| Compound | Space group | Theory | Average electron effective mass [m0] |
|---|---|---|---|
| ScAl4As5 | I-4 | AM05 | 0.61 |